Compound & Symmetry & Method & Absorption of a small sphere in water (400 to 700 nm) [μm²/μm³] & Absorption of a small sphere in water (700 to 1350 nm) [μm²/μm³] \\
\hline
YAuSb & P6_3/mmc & DFT-r2SCAN & 13 & 3.2 \\
NiPdRhS4 & Imma & DFT-r2SCAN & 15 & 6.7 \\
Ni2TiGe & P6_3/mmc & DFT-r2SCAN & 8.5 & 4.3 \\
ThSi2-type barium digermanide & - & DFT-r2SCAN & 18 & 7.2 \\
BaMgIn & C2/m & DFT-r2SCAN & 18 & 5.9 \\
PdGa8 & I4/mmm & DFT-r2SCAN & 4.4 & 0.98 \\
ScMn4Al8 & I4/mmm & DFT-r2SCAN & 15 & 4.4 \\
SrCa3Au & P2_1/m & DFT-r2SCAN & 67 & 6.7 \\